chalcopyrite cadmium germanium arsenide (space group #122) / DFT (LDA) / unit cell volume (16 atoms): 389.3 Å³ / volume per atom: 24.33 Å³
Pb3SnS4 (space group #166) / SCAN / conventional cell volume (hexagonal axes): 619.4 Å³ / number of formula units Z: 3